DFT results

triclinic Li3Ni4FeO8 (#2) | r2SCAN+U | Ni–O nearest-neighbor distance: 1.90 angstrom | Fe–O nearest-neighbor distance: 2.00 angstrom | Li–O nearest-neighbor distance: 2.01 angstrom